First-principles data

We ran r2SCAN+rVV10 on NbTe₄Tl₃ (#217) and found that its magnetic moment per atom is 0.00 μB per atom. We ran PBEsol on AlAs₃In₂ (#63) (constrained to the In₂AlSb₃ lattice) and found that its density of electronic states g(E) within roughly 0.4 eV on either side of the Fermi level is 0.525 states/eV per atom. We ran r2SCAN on Ca₂CoLa₂ (#123) and found that its Im ε_inter at ħω = 0.5 eV is 61, its Im ε_inter at ħω = 0.75 eV is 36, its Im ε_inter at ħω = 1 eV is 36, its Im ε_inter at ħω = 1.25 eV is 27, its Im ε_inter at ħω = 1.5 eV is 18 and its Im ε_inter at ħω = 2 eV is 17. We ran HSE06 on BiCuSe₃Sr (#11) and found that its calculated bandgap energy is 1.56 eV. When amorphous C:H (50 at.% C and 50 at.% H, 2.273 g/cm3) is calculated with r2SCAN+rVV10 (remark: a learned potential made the glass; the glass is under strong stress; this method failed its lab check; its conductivities tend to be low), the Allen–Feldman (AF) thermal conductivity at T = 300 K is 1.38 W/m-K and the α(300 K) is 0.686 mm²/s. We ran r2SCAN+U on lutetium manganite (#62) (for T = 300 K) and found that its median heat-carrier MFP is 18 nm, its median heat-carrier speed is 2.6 km s⁻¹ and its median relaxation time τ of the heat carriers is 7.7 ps. We ran r2SCAN with HSE06 band edges on O vacancy in alpha-Mg2V2O7 (P21/c) (site 4e at 0.25 0.14 0.68) (remark: further charges may be stable) and found that its (+1/+2) defect level above the top of the valence band is 2.49 eV, its (+1/+2) defect level below the bottom of the conduction band is 2.30 eV, its (0/+1) defect level above the top of the valence band is 3.58 eV and its (0/+1) defect level below the bottom of the conduction band is 1.20 eV. We ran r2SCAN on As₂SY₃ (#164) and found that its R(450 nm) is 32 %, its R(550 nm) is 25 %, its R(633 nm) is 23 % and its R(650 nm) is 23 %. When the Mössbauer hyperfine parameters of 121Sb in NbSbSi (#129) is calculated with r2SCAN, the Sb isomer shift relative to InSb is 0.67 mm/s, the quadrupolar coupling constant at the Sb nucleus is -3.91 mm/s, the zz component of the Sb electric-field-gradient tensor in its principal axis system is 8.92 ×10²¹ V/m² and the EFG asymmetry parameter η at the Sb site is 0.00. We ran r2SCAN on B₃₆CLi₃Si₉ (#160) and found that its reflection dip wavelength λ_dip is 720 nm and its reflectivity at the bottom of the spectral dip is 13 %. We ran r2SCAN+rVV10 with HSE06 band edges on interstitial W in WO2Cl2 (Pmc21) (in equilibrium with the phases into which the crystal would decompose) and found that its formation energy in the +6 charge state with the Fermi level at the valence band maximum is -6.78 eV, its formation energy in the +4 charge state with the Fermi level at the valence band maximum is -5.91 eV, its formation energy in the +3 charge state with the Fermi level at the valence band maximum is -4.51 eV and its formation energy in the +2 charge state with the Fermi level at the valence band maximum is -1.95 eV. When Pt3Sn(111) on HfSiO4(100) (zircon structure) is calculated with r2SCAN+rVV10 with HSE06 band edges, the electron injection barrier is 3.22 eV. We ran LDA on Pb replacing Ge (site 1 of 5) in GaGe₇Ti₄ (#5) (1/28 substitution) (remark: doubtful: it includes the strain energy of another functional's geometry) and found that its substitution energy is 1.65 eV. When Ni₃Pd₃Sn₂ (#47) is calculated with r2SCAN, the elastic constant C44 is 83.0 GPa, the elastic constant C55 is 93.4 GPa and the elastic constant C66 is 80.6 GPa. We ran r2SCAN with HSE06 band edges on interstitial S in BaAl4S7 (Pmn21) (in the growth that favours it most) and found that its ΔHf (EF = E_VBM + Eg/2) is 1.45 eV. When fcc Co(110) grown on PtO₂(010) is calculated with r2SCAN+rVV10 (remark: this method failed a lab check: work of separation), the work of separation W_sep is 3.40 J/m^2. When L12 trinickel aluminide (biaxial ε∥ = -0.8%, (001) plane) is calculated with r2SCAN, the lowest Γ-point phonon frequency excluding acoustic modes (imaginary reported as negative) is 219.5 cm⁻¹. We ran r2SCAN on the (110) face of GeHfRu₂ (#225) (film thickness 6.6 Å) and found that its average distance from each atom to its closest neighbor is 2.622 Å, its z_max − z_min of the slab's atomic positions is 4.483 Å and its minimum interatomic distance is 2.562 Å. When AgAlZn₂ (#166) is calculated with r2SCAN, the Im ε_inter at ħω = 0.5 eV is 90, the Im ε_inter at ħω = 0.75 eV is 67, the Im ε_inter at ħω = 1 eV is 67, the Im ε_inter at ħω = 1.25 eV is 46, the Im ε_inter at ħω = 1.5 eV is 36 and the Im ε_inter at ħω = 2 eV is 25. We ran r2SCAN shifted to the HSE06 gap on GeO₆TeZn (#163) and found that its n(E ⊥ c) at 589 nm is 1.98 and its n (E ∥ c, λ = 589 nm) is 1.90. When Mn₄Nd₃Sn₄ (#71) is calculated with r2SCAN, the enthalpy of formation is -0.54 eV per atom. When Ba₆IrRh (#12) is calculated with r2SCAN+rVV10, the monolayer thickness t (top to bottom atomic plane) is 4.08 Å, the interlayer spacing in the crystal is 6.74 Å and the d_min (interlayer, atom to atom) is 4.65 Å. When CoGaV₆ (#200) is calculated with r2SCAN, the colour parameter L* is 85, the a* value is 0.00, the yellowness (b*) is 3 and the C*ab is 3. When Li5AlO4 (Pmmn) is calculated with r2SCAN, the energy above the ground-state hull is 6 meV atom⁻¹, the cohesive energy is 4.67 eV per atom and the density is 2.27 g/cm³. In experiments on Li5AlO4 (phase not stated), the density is 2.22 g/cm³.